## Nb<sub>2</sub>Ti<sub>2</sub>BiSb (#107), on the lattice of Hf2Ti2BiSb
r2SCAN meta-GGA results
density of states N(E) averaged over approximately E<sub>F</sub> ± 0.2 eV: 0.794 states/eV per atom

## TlCl (#63)
r2SCAN+rVV10 results
mean on-site force constant Φ<sub>ii</sub> of Tl: 30 N/m
mean on-site force constant Φ<sub>ii</sub> of Cl: 28 N/m

## Ba2BiCoO6 (I4/mmm)
r2SCAN meta-GGA results
Co-site μ<sub>spin</sub> magnitude (incl. SOC): 2.70 Bohr magnetons

## LaY<sub>2</sub>Mg<sub>2</sub> (#63)
r2SCAN meta-GGA results
La 5d electron count per atom (filled states): 2.7
DOS-weighted average of E − E<sub>F</sub> over occupied La 5d states: -1.09 eV
La 4f electron count per atom (filled states): 0.1
DOS-weighted average of E − E<sub>F</sub> over occupied La 4f states: -0.57 eV
Y 4d electron count per atom (filled states): 2.2
DOS-weighted average of E − E<sub>F</sub> over occupied Y 4d states: -0.94 eV

## ZrTi<sub>2</sub>Ni<sub>4</sub>As<sub>4</sub> (#6)
r2SCAN meta-GGA results
plasma energy ħω_p: 1.19 eV
RMS Fermi velocity: 1.99 ×10⁵ m/s
ρλ: 74.3 ×10⁻¹⁶ Ω m²
minimum plasma energy ħω_p: 1.04 eV
maximum Drude plasma frequency: 1.32 eV
resistivity scaling figure of merit ρλ for the best axis: 62.7 ×10⁻¹⁶ Ω m²

## monoclinic SiP<sub>2</sub>O<sub>7</sub>, valence-band holes
r2SCAN + SOC results
remark: The holes are so heavy that they may hop rather than move in bands, which the calculation assumes
Seebeck coefficient α for a doping density of 1e+18/cm³ at 300 K: 744 μV K⁻¹
Seebeck coefficient α for a doping density of 1e+19/cm³ at 300 K: 545 μV K⁻¹
Seebeck coefficient α for a doping density of 1e+20/cm³ at 300 K: 346 μV K⁻¹
Seebeck coefficient α for a doping density of 1e+21/cm³ at 300 K: 141 μV K⁻¹

## La<sub>4</sub>As<sub>3</sub>O<sub>4</sub> (#38), (100) face, As-terminated, with LaO beneath
r2SCAN meta-GGA results
work function Φ: 3.6 eV

## WTeSe<sub>3</sub>I (#2)
r2SCAN+rVV10 results
mean atomic volume: 28 A^3/atom

## SrCrF<sub>4</sub> (#140)
r2SCAN+U results
average Bader charge of Sr: 1.73 e
average Bader charge of Cr: 1.57 e
average Bader charge of F: -0.83 e

## La2Rh4GaSi3 (P-4m2)
r2SCAN meta-GGA results
EFG V<sub>zz</sub> (La): 5.43 ×10²¹ V/m²
EFG asymmetry parameter η at the La site: 0.45
absolute value of the nuclear quadrupole coupling constant of lanthanum: 27.0 MHz
highest pure quadrupole resonance frequency of lanthanum: 5.67 MHz
EFG V<sub>zz</sub> (Ga): -2.35 ×10²¹ V/m²
EFG asymmetry parameter η at the Ga site: 0.00

## PbTa<sub>2</sub>O<sub>2</sub>F<sub>8</sub> (#2)
HSE06 hybrid DFT results
remark: doubtful: it includes the strain energy of another functional's geometry
ΔH<sub>f</sub>: -3.0 eV atom⁻¹

## Ni3Si (Pm-3m), dilute P solute
r2SCAN meta-GGA results
remark: it replaces Si; with a chemical potential of -1.75 eV for the replaced atom
dissolution energy from the elemental solute: -1.08 eV